DFT results

When tetragonal V2Ga3 (P4/m, no. 83) is calculated with r2SCAN, the average volume of vanadium atoms by Bader partitioning is 11.9 Å^3 and the average volume of gallium atoms by Bader partitioning is 15.9 Å^3.
We ran PBEsol on wurtzite AlP and found that its hole effective mass m_h* harmonically averaged over directions is 0.443 m0.
When the (100) surface of HfV2Ga4 (I4/mmm) (ending in 2 Ga over HfV2) is calculated with r2SCAN, the workfunction is 4.52 eV.
We ran r2SCAN+U on monoclinic CsRb2UBr6 (P21/c, no. 14) and found that its μ_0M_s is 0.081 T.
We ran r2SCAN on monoclinic VMoSb4 (Cm, no. 8) and found that its Drude plasma frequency is 1.71 eV, its rms Fermi velocity ⟨v_F²⟩^(1/2) is 3.41 ×10⁵ m/s, its product of resistivity and mean free path is 64.2 ×10⁻¹⁶ Ω m², its ω_p,min is 1.14 eV, its plasma frequency along the direction where it is highest is 2.14 eV and its ρλ along the most favorable axis is 44.5 ×10⁻¹⁶ Ω m².
We ran r2SCAN on stannite Cu2CdSiTe4 (I-42m) (+2% biaxial strain in the (110) plane) (remark: without LO-TO splitting) and found that its highest optical phonon frequency at Γ is 340 cm⁻¹.
We ran HSE06 on the rubidium self-interstitial in tetragonal RbNaS (P4/nmm, no. 129) and found that its donor level (+1/0) above E_v is 3.39 eV and its donor level (+1/0) below E_c is 0.08 eV.
We ran HSE06 on CuMgScSe3 (P21/m) and found that its calculated E_g (direct) is 1.39 eV and its calculated E_gap with SO coupling is 1.36 eV.
When the CuAl2-type Zr2Ni(110) surface (outermost layer half a plane of Zr, subsurface Zr) is calculated with r2SCAN, the γ_surf is 1.98 J/m².
We ran r2SCAN+U on monoclinic Pb2MnReO6 (C2/m, no. 12) and found that its cell volume per atom is 13.0 A^3/atom.
We ran r2SCAN shifted to the HSE06 gap on orthorhombic BaLaON (Pmc21, no. 26) and found that its calculated absorption edge offset above E_g is 0.84 eV, its lowest photon energy with direct absorption coefficient α_dir ≥ 10 μm⁻¹ is 3.28 eV, its coefficient of direct absorption for 589 nm light is 0.00 per μm and its η_max of an ideal 0.5 μm thick solar cell (direct transitions only) is 8.0 %.
We ran HSE06 on trigonal Fr3Bi2Cl9 (P-3m1, no. 164) and found that its calculated E_g (direct) is 3.87 eV, its calculated E_gap with SO coupling is 2.76 eV and its calculated lowest direct bandgap including spin-orbit interaction is 2.89 eV.
We ran r2SCAN+rVV10 on orthorhombic LiTlUTe3 (Cmcm, no. 63) and found that its number of electrons in occupied 6s states per Tl atom is 1.9, its normalized first moment of the occupied Tl 6s projected density of states about the VBM is -4.78 eV, its number of electrons in occupied 6p states per Tl atom is 1.0, its number of electrons in occupied 6d states per U atom is 2.5, its number of electrons in occupied 5f states per U atom is 2.9 and its normalized first moment of the occupied U 5f projected density of states about the VBM is -0.60 eV.
We ran r2SCAN on tetragonal ZrNb2Al2 (P4/mbm, no. 127) and found that its C_abs/V of a small sphere in water (400–700 nm) is 13 μm²/μm³ and its C_abs/V of a small sphere in water (700–1350 nm) is 6.4 μm²/μm³.
We ran r2SCAN on Na3LiPb2O6 (C2/m) and found that its RMS atomic displacement (Pb, a axis, 298 K) is 0.065 Å, its rms displacement of Pb along the b axis at 298 K is 0.064 Å, its rms vibrational amplitude of lead in the c direction at 298 K is 0.075 Å, its RMS atomic displacement (O, a axis, 298 K) is 0.089 Å, its rms displacement of O along the b axis at 298 K is 0.090 Å and its rms vibrational amplitude of oxygen in the c direction at 298 K is 0.089 Å.
When monoclinic CrHCl4 (C2/c, no. 15) is calculated with r2SCAN+U+rVV10, the electron effective mass m_e* along the b direction is 28 m0 and the electron effective mass along an axis tilted 13 degrees from [10−1] is 42 m0.
When orthorhombic KAuO2(010) deposited on cubic ZnGa2O4(100) is calculated with r2SCAN+rVV10, the minimum interfacial distance is 2.00 Å and the dipole potential step across the interface is -3.42 eV.
When rhombohedral Ba4O3 (R-3m, no. 166) is calculated with r2SCAN+rVV10, the unscreened Drude plasma frequency ħω_p is 2.41 eV, the lowest principal unscreened plasma frequency is 1.63 eV, the position of the lowest plasmon resonance is 1.96 eV, the width of the transparent region above the plasmon frequency is 1.78 eV, the absorptance averaged over the solar spectrum in the opaque limit is 64 % and the daylight transmission at 10 nm thickness is 84 %.
When Li2MnGeO4 (Pmn21) is calculated with r2SCAN+U, the elastic shear modulus is 41 GPa and the Young's modulus E is 106 GPa.
We ran r2SCAN+D3(BJ) on orthorhombic LaIBr2 (Cmc21, no. 36) (-1% [100] uniaxial strain) and found that its cell volume per atom is 34.5 A^3/atom.
When orthorhombic BiB3O6 is calculated with r2SCAN with HSE06 band edges, the depth of the n-type pinning level below E_C is 1.41 eV.
When L21 MnPd2Ge is calculated with PBEsol, the calculated bandgap is 0.00 eV.
We ran WC on tetragonal NiAu8 (I4/mmm, no. 139) and found that its cell volume per atom is 16.7 A^3/atom.
We ran r2SCAN on rhombohedral Rb2Zr(IO3)6 (R-3, no. 148) and found that its density of states effective mass for electrons is 4.2 m0, its effective density of states in the conduction band at 300 K is 2.2e+20 cm⁻³, its energy difference between the first and second conduction bands is 0.06 eV, its hole effective mass m_p* is 3.5 m0, its hole DOS effective mass is 3.6 m0 and its valence-band effective DOS at 300 K is 1.7e+20 cm⁻³.